We ran r2SCAN+rVV10 on TaOCl3 (space group P63/m) and found that its cell volume per atom is 26.7 Å³/atom. We ran r2SCAN on As2 Ca1 Ge2 (space group P42mc, tetragonal) and found that its Vzz at the As nucleus is -17.6 ×10²¹ V/m², its EFG asymmetry (As) is 0.40, its magnitude of CQ(As) is 133 MHz and its highest nuclear quadrupole resonance frequency of arsenic is 68.0 MHz. We ran r2SCAN with HSE06 band edges on a Ca vacancy in niocalite Ca7NbSi4O17F (2a site (0, 0.12, 0), most favorable growth conditions for the defect) and found that its formation energy (EF = Eg/2) is 1.12 eV. When PtIn2(111) [Fm-3m]/Ba2NF(0001) [R-3m] is calculated with r2SCAN+rVV10 (remark: this method failed a lab check: work of separation), the interface separation energy is 0.703 J/m^2. We ran r2SCAN+rVV10 on C4H12I3O2S2Tl (space group C2/c) and found that its mean atoms-in-molecules (AIM) basin volume for Tl is 22.6 Å3, its mean atoms-in-molecules (AIM) basin volume for H is 6.8 Å3, its mean atoms-in-molecules (AIM) basin volume for C is 11.2 Å3, its mean atoms-in-molecules (AIM) basin volume for O is 16.5 Å3, its mean atoms-in-molecules (AIM) basin volume for S is 17.9 Å3 and its mean atoms-in-molecules (AIM) basin volume for I is 54.0 Å3. When Al1 Cu2 Ga2 Sr1 (space group Cmcm, orthorhombic) is calculated with r2SCAN, the ε″ (interband, 0.5 eV) is 46, the ε″ (interband, 0.75 eV) is 21, the ε″ (interband, 1 eV) is 32, the ε″ (interband, 1.25 eV) is 39, the ε″ (interband, 1.5 eV) is 31 and the ε″ (interband, 2 eV) is 27. When ordered CdBeSe0.5Te1.5 (space group P3m1, trigonal) is calculated with PET-OMat-S (machine-learned potential), the lowest zone-centre optic mode frequency (negative when imaginary) is 28.47 1/cm. We ran r2SCAN on La1 Sc2 Zr1 (space group Pmmm, orthorhombic) and found that its 5d-projected electron count per La site in the occupied bands is 2.8, its EF-referenced center of mass of the occupied La 5d partial DOS is -1.17 eV, its 4f-projected electron count per La site in the occupied bands is 0.1, its EF-referenced center of mass of the occupied La 4f partial DOS is -0.62 eV, its 3d-projected electron count per Sc site in the occupied bands is 1.7 and its EF-referenced center of mass of the occupied Sc 3d partial DOS is -0.93 eV. When Ba1 Np1 O4 Rb1 (space group I4mm, tetragonal) is calculated with r2SCAN+U, the magnitude of the Np spin magnetic moment with spin-orbit coupling is 1.64 μ_B. When a CaSi contact on H-terminated diamond(100) is calculated with r2SCAN, the interfacial energy per unit area (γ_int) is 0.68 J/m^2. We ran r2SCAN on Al1 Fe1 Nb6 (space group Pm-3, cubic) and found that its cell volume per atom is 17.0 Å³/atom. We ran r2SCAN+rVV10 with HSE06 band edges on Sr on the Zn site in P2 Sr2 Zn1 (space group Cmc21, orthorhombic) (under the most favorable growth conditions for the defect) and found that its formation energy (EF = Eg/2) is 1.31 eV. We ran r2SCAN+rVV10 on P1 S1 Si3 (space group C2/m, monoclinic) and found that its modulus of rigidity is 30 GPa and its Young modulus is 71 GPa. We ran r2SCAN+rVV10 on C8H14CuN4O8 (space group P21/c, monoclinic) and found that its 2p-projected electron count per N site in the occupied bands is 3.4, its barycentre of the filled part of the N 2p band referenced to the valence band edge Ev is -5.73 eV, its 1s-projected electron count per H site in the occupied bands is 0.5 and its barycentre of the filled part of the H 1s band referenced to the valence band edge Ev is -7.31 eV. We ran r2SCAN on Pd2 Y1 Zr1 (space group Amm2, orthorhombic) and found that its reflectivity for light of wavelength 450 nm is 44 %, its reflectivity for light of wavelength 550 nm is 51 %, its reflectivity for light of wavelength 633 nm is 54 % and its reflectivity for light of wavelength 650 nm is 54 %. We ran PBEsol+DMFT on Co4 Mn1 Nb1 (space group F-43m, cubic) (1/1 SL) and found that its largest long-lived d-shell local moment in the paramagnetic state is 3.606 μ_B and its max. instantaneous d moment is 3.755 μ_B. We ran r2SCAN shifted to the HSE06 gap on Ba2 O5 Ru1 (space group I4mm, tetragonal) and found that its refractive index extrapolated to infinite wavelength is 2.08, its high-frequency dielectric constant is 4.35, its refractive index n (λ = 589 nm) is 2.29, its static electronic birefringence is 0.023, its birefringence at 589 nm is 0.049 and its photon energy hν at the 1 per micron onset of direct absorption is 2.30 eV. We ran r2SCAN on PtIn2 (space group Fm-3m) and found that its enthalpy of formation is -0.61 eV atom⁻¹. We ran r2SCAN on the (10-1) facet of yttrium pentaphosphide (YP5) (space group P21/m, monoclinic) (2 P termination above YP2) and found that its work function Φ is 4.98 eV. We ran HSE06 on the (101) B4 Ba2 O11 Sc2 surface (space group C2/c, monoclinic) (half a plane of ScO2 termination above BO, from the bulk band edges) and found that its surface ionization energy is 6.94 eV. When C15b HfNi5 is calculated with r2SCAN, the ε″ (interband, 3 eV) is 12 and the ε″ (interband, 5 eV) is 9.7. When Lu1 O6 Sb1 Sr2 (space group C2/m, monoclinic) is calculated with MACE-MPA-0 (machine-learned potential), the polycrystalline shear modulus in the Voigt-Reuss-Hill approximation is 75.77 GPa, the E_Hill is 192.0 GPa, the Poisson's ratio (Hill) is 0.267, the aggregate compressional wave velocity VP is 5.953 km s⁻¹, the transverse sound velocity vt of the polycrystalline aggregate is 3.358 km s⁻¹ and the Debye temperature from elastic constants is 461.0 K. When Ca2 P1 Zn1 (space group Amm2, orthorhombic) is calculated with r2SCAN, the volume-normalised absorption cross-section of a small spherical particle in water over 400–700 nm is 14 μm²/μm³ and the volume-normalised absorption cross-section of a small spherical particle in water over 700–1350 nm is 8.9 μm²/μm³. We ran r2SCAN on Pt1 S1 Sc4 Se2 (space group P2/m, monoclinic) and found that its average interband ε₂ between 800 and 2500 nm is 18. We ran r2SCAN on NbPd4Zn5 (space group P4/mmm) and found that its ρλ product along the least favorable axis is 14.6 ×10⁻¹⁶ Ω m². When C13H15NO4 (space group P-1, triclinic) is calculated with r2SCAN+rVV10, the mean atoms-in-molecules (AIM) basin volume for C is 9.0 Å3, the mean atoms-in-molecules (AIM) basin volume for H is 6.4 Å3, the mean atoms-in-molecules (AIM) basin volume for O is 13.8 Å3 and the mean atoms-in-molecules (AIM) basin volume for N is 16.0 Å3. We ran r2SCAN+D3(BJ) on C3H4I2O2 (space group P21/c) and found that its direction-averaged hole mass mh (harmonic mean) is 2.222 m₀. We ran HSE06 on cadmium(II) sulfate (CdSO4) (space group Cmcm, orthorhombic) and found that its calculated VBM–CBM gap is 5.03 eV. When Ba1 O4 Sn3 (space group P-62c, hexagonal) (temperature: 300 K) is calculated with r2SCAN, the κL along a in a single 100 nm grain is 1.1 W m-1 K-1, the single-grain lattice thermal conductivity κl (b axis, 100 nm grain) is 1.1 W m-1 K-1 and the intragrain lattice thermal conductivity along c for a grain size of 100 nm is 4.8 W m-1 K-1. When melt-quenched amorphous Si38C38H24 (at.%, 2.109 g/cc) is calculated with r2SCAN+rVV10 (remark: a learned potential made the glass; this method failed its lab check; its conductivities tend to be low), the AF thermal conductivity at 300 K is 0.826 W m-1 K-1 and the thermal diffusivity at 300 K is 0.468 mm²/s. When Ba4ZnCuO6 (space group C2/m) is calculated with PBEsol (remark: doubtful: two programs disagree under PBEsol), the effective mass of electrons is 0.58 m₀. We ran r2SCAN on Ge substituting for Si in MgLaRhSi2 (space group I-4m2) (1 in 10) and found that its electronic DOS in a window of about ±0.4 eV centered on the Fermi energy is 0.456 states/eV per atom.